Calculated properties

Q: What does DFT (r2SCAN) give for tetragonal VW₄B₃ (space group P4/mbm, #127)?
A: The volume of the conventional unit cell is 364.2 Å³ and the number of atoms in the cell is 32.

Q: What does DFT (r2SCAN) give for tetragonal phosphorus oxynitride (PON) (space group I4₁/a, #88)?
A: The conventional cell volume is 761.3 Å³ and the number of atoms in the cell is 48.